ReMnRa2O6 (space group #166) / r²SCAN / net moment 2.0 μB/formula unit
Na2B2O5H2 (space group #13) / HSE / net moment per formula unit 0.00 μB
BiCuO2F (space group P4mm) / r²SCAN / total spin moment 0.00 μB/formula unit
Be3SiAs2Te2 (space group P-4m2) / r²SCAN+rVV10 / total magnetic moment 0.00 μB per formula unit
RuNaCs2C6N6 (space group #225) / SCAN+rVV10 (remark: another spin order may be lower) / magnetic moment per formula unit 1.00 μB
In2CuPt2Hf3Sb (space group #119) / r²SCAN / net magnetic moment per f.u. 0.00 μ_B
Ti2MnO5 (space group #63) / r²SCAN+U / total magnetic moment 0.00 μB per formula unit
Co2Fe4Ti7 (space group #12) / BEEF-vdW (remark: another spin order may be lower) / magnetic moment 3.50 μB/formula unit
FeMnBaAs2 (space group #119) / WC / total magnetic moment per formula unit 6.13 μB
cubic CaVO3 (space group Pm-3m) / r²SCAN+SOC (remark: doubtful: the smearing may have much effect on the result; another spin order may be lower) / total magnetic moment 0.98 μB per formula unit
GaInRh2 (space group #123) / r²SCAN / net moment 0.00 μB/formula unit
CrSb2 (space group Pnnm) / r²SCAN / magnetic moment per formula unit 0.00 μB
ZnFeLa2O6 (space group #148) / r²SCAN (remark: other calculations of this phase find no net moment) / magnetic moment per formula unit 4.0 μB
awaruite (Ni3Fe) / r²SCAN / net magnetic moment 5.31 μB per formula unit
SnCo2Sc (space group #221) / HSE (remark: another spin order may be lower) / total spin moment 1.89 μB/formula unit
Ir2Mg9Te59O130 (space group #1) / r²SCAN / net moment per formula unit 0.00 μB
Pd3LiO4 (space group #47) / r²SCAN / total magnetic moment 0.00 μB/formula unit
Pd4V2Hf2Si7 (space group #139) / GGA-PBE (remark: another spin order may be lower) / magnetic moment per formula unit 0.6 μB
Rh31Mg32YSi32 (space group #8) / GGA-PBEsol / total spin moment per formula unit 0.00 μB
Rh2NiS4 (space group #74) / r²SCAN / total magnetic moment 0.00 μB per formula unit
spinel Mn2ZnO4 / HSE / magnetic moment per formula unit 0.00 μB
FeTeCl7 (space group P1) / r²SCAN0 (remark: other calculations of this phase find no net moment) / total spin moment 5.00 μB per formula unit
Al2ZnBa2 (space group #71) / r²SCAN / total magnetic moment per formula unit 0.73 μB
TiAlSe3 (space group #11) / r²SCAN+rVV10 (remark: the magnetic order is undecided) / total spin moment per formula unit 1.0 μB